Simulation summary

1. CrBeCsS3 (Cmcm, #63): r²SCAN mean Bader basin volume V_Bader of Cs 34.7 Å3, mean Bader basin volume V_Bader of Be 2.0 Å3, mean Bader basin volume V_Bader of Cr 9.8 Å3, mean Bader basin volume V_Bader of S 28.2 Å3
2. Ti2Na5S6 (C2/c, #15): r²SCAN mean Bader basin volume V_Bader of Na 10.4 Å3, mean Bader basin volume V_Bader of Ti 10.7 Å3, mean Bader basin volume V_Bader of S 40.2 Å3
3. Tb2Pd2In (P4/mbm): r²SCAN mean Bader basin volume V_Bader of Tb 17.2 Å3, mean Bader basin volume V_Bader of Pd 24.1 Å3, mean Bader basin volume V_Bader of In 27.2 Å3
4. K6Br5F (C2/m, #12): r2SCAN+rVV10 mean Bader basin volume V_Bader of K 21.8 Å3, mean Bader basin volume V_Bader of Br 45.7 Å3, mean Bader basin volume V_Bader of F 23.5 Å3
5. K2GeTe4 (P21/c): r2SCAN+rVV10 mean Bader basin volume V_Bader of K 23.0 Å3, mean Bader basin volume V_Bader of Ge 20.2 Å3, mean Bader basin volume V_Bader of Te 47.7 Å3
6. Zn8Cu4Sr (I4/mmm, #139): r²SCAN mean Bader basin volume V_Bader of Sr 17.1 Å3, mean Bader basin volume V_Bader of Cu 14.1 Å3, mean Bader basin volume V_Bader of Zn 15.0 Å3
7. Pb2Cs2TeS2 (C2/m, #12): r2SCAN+rVV10 mean Bader basin volume V_Bader of Cs 39.2 Å3, mean Bader basin volume V_Bader of Pb 32.4 Å3, mean Bader basin volume V_Bader of Te 55.4 Å3, mean Bader basin volume V_Bader of S 35.1 Å3
8. Au2PtPd2Mn2 (C2/m, #12): r²SCAN mean Bader basin volume V_Bader of Mn 10.8 Å3, mean Bader basin volume V_Bader of Pd 16.3 Å3, mean Bader basin volume V_Bader of Pt 19.3 Å3, mean Bader basin volume V_Bader of Au 18.0 Å3
9. In2CaAs2 (R-3m, #166): r2SCAN+rVV10 mean Bader basin volume V_Bader of Ca 14.2 Å3, mean Bader basin volume V_Bader of In 26.0 Å3, mean Bader basin volume V_Bader of As 33.1 Å3
10. RhPdLiF6 (P-31c, #163): r²SCAN mean Bader basin volume V_Bader of Li 2.8 Å3, mean Bader basin volume V_Bader of Pd 14.8 Å3, mean Bader basin volume V_Bader of Rh 11.8 Å3, mean Bader basin volume V_Bader of F 12.7 Å3
11. BiBaBSe4 (P21/m, #11): r2SCAN+rVV10 mean Bader basin volume V_Bader of Ba 27.4 Å3, mean Bader basin volume V_Bader of Bi 23.1 Å3, mean Bader basin volume V_Bader of B 6.5 Å3, mean Bader basin volume V_Bader of Se 31.1 Å3
12. SnInZn2Sr (I4mm, #107): r²SCAN mean Bader basin volume V_Bader of Sr 20.8 Å3, mean Bader basin volume V_Bader of Zn 20.0 Å3, mean Bader basin volume V_Bader of In 28.3 Å3, mean Bader basin volume V_Bader of Sn 32.4 Å3
13. In12Ag6Ba (R-3m, #166): r²SCAN mean Bader basin volume V_Bader of Ba 31.7 Å3, mean Bader basin volume V_Bader of Ag 22.5 Å3, mean Bader basin volume V_Bader of In 25.1 Å3
14. GaIn2Au3 (Cmcm, #63): r²SCAN mean Bader basin volume V_Bader of Au 23.6 Å3, mean Bader basin volume V_Bader of In 19.6 Å3, mean Bader basin volume V_Bader of Ga 14.7 Å3
15. Pd2MgCa (P4/mmm, #123): r²SCAN mean Bader basin volume V_Bader of Ca 12.1 Å3, mean Bader basin volume V_Bader of Mg 6.4 Å3, mean Bader basin volume V_Bader of Pd 27.6 Å3
16. Ba3Al2P4 (C2/c): r2SCAN+rVV10 mean Bader basin volume V_Bader of Ba 28.2 Å3, mean Bader basin volume V_Bader of Al 6.8 Å3, mean Bader basin volume V_Bader of P 37.6 Å3